crystal	space group	method	result
C7H8CdN4O5S	P21	r²SCAN+rVV10 shifted to the HSE06 gap	static index of refraction (electronic only) 1.72; electronic contribution to the dielectric constant 2.97; real refractive index (589 nm) 1.76; Δn (long-wavelength limit) 0.259; 589 nm birefringence 0.286; Abbe number Vd 33
Tm2Pd2Pb	P4/mbm	r²SCAN	width of the energy range where the principal components of Re ε differ in sign 0.00 eV; average interband contribution to Im(ε) in the 800–2500 nm range 35